Computed values

| Formula | Symmetry | Case | Method | Electronic heat capacity coefficient γ [mJ/(mol K²)] |
|---|---|---|---|---|
| CoIn2 | I4/mcm | - | PBEsol+DMFT | 6.963 |
| YLu3Co4C4 (yttrium lutetium cobalt carbide) | I-42m | - | PBEsol+DMFT | 69.34 |
| intermetallic CrIr4 | I4/m | - | PBEsol+DMFT | 13.470 |
| HfTaNbIr | F-43m | - | PBEsol+DMFT | 8.808 |
| intermetallic WRu3 | Pm-3m | - | PBEsol+DMFT | 10.596 |
| intermetallic YV2Al4(101) surface | I4/mmm | 8.2 Å film | PBEsol+DMFT | 27.251 |
| HfTi3CN3 | Pm-3m | - | PBEsol+DMFT | 7.736 |
| CuNiO2 | C2/m | - | PBEsol+DMFT | 35.772 |